First-principles data

Formula & Symmetry & Case & Method & Remark & Result \\
\hline
Sm6Ni15Sb10 & P63/m & - & r2SCAN+rVV10 & - & shear modulus 34 GPa; Young's modulus 93 GPa \\
C$_{5}$H$_{3}$Cl$_{2}$HgI$_{2}$N & C2/c & - & r2SCAN+rVV10 & - & hole mass (along b) 0.41 m_e \\
cubic ZnS & - & defect pair of a missing sulfur atom and a missing zinc atom & HSE06 & - & metastable transition level above valence band (+1/0) 0.19 eV; metastable transition level below conduction band (+1/0) 3.18 eV; metastable transition level above valence band (0/-1) 2.84 eV; metastable transition level below conduction band (0/-1) 0.53 eV; metastable transition level above valence band (-1/-2) 1.81 eV; metastable transition level below conduction band (-1/-2) 1.56 eV \\
P6$_{3}$/mmc Hf(0001)/Cmc2$_{1}$ Ca$_{3}$Ti$_{2}$O$_{7}$(100) interface & - & - & r2SCAN+rVV10 & - & shortest distance across 2.02 Å; interface dipole 3.07 eV \\
(210) NaMg$_{2}$GaTe$_{4}$ surface & Pmn2$_{1}$ & - & r2SCAN+rVV10 & - & surface energy 0.38 J/m² \\
BaCuO$_{2}$ & Cmcm & - & GW (G0W0 from r2SCAN) & - & quasiparticle weight at valence top 0.69; quasiparticle weight at conduction bottom 0.69 \\
MgZn$_{2}$Se$_{3}$ & Cc & hydrogen in an interstitial position & DD-RSH-CAM & - & transition level above valence band (+1/-1) 2.11 eV; transition level below conduction band (+1/-1) 1.41 eV \\
Zr4Se7S & Cm & - & HSE06 & - & theoretical smallest direct gap 1.134 eV \\
Fm$\bar{3}$m PtIn$_{2}$(110)/P$\bar{4}$m2 InGaSb$_{2}$(100) [zincblende (110)] & - & - & r2SCAN+rVV10 with HSE06 band edges & this method failed a lab check: a barrier's change between two metals on one substrate & electron barrier 0.0327 eV; hole barrier 0.0798 eV \\
(001) YbNiGa surface & Pnma & film thickness 3.7 Å & HSEsol & - & work function 2.69 eV \\
MnAs$_{3}$O$_{9}$ & C222$_{1}$ & - & r2SCAN+U & - & mean Bader basin volume (Mn) 8.4 Å³; mean Bader basin volume (As) 7.8 Å³; mean Bader basin volume (O) 14.4 Å³ \\
Ti$_{5}$TaRh$_{6}$ & Immm & - & r2SCAN & - & states at Fermi level with spin-orbit coupling 0.55 per eV per atom; cohesive energy with spin-orbit coupling 5.97 eV/atom \\